| formula | space group | method | MLIP harmonic CV(298 K) [J/(mol K)] |
|---|---|---|---|
| Cu3SnO5 | P21 | PET-OMat, harmonic, at constant volume, on a structure that the potential relaxed and DFT didn't | 181.8 |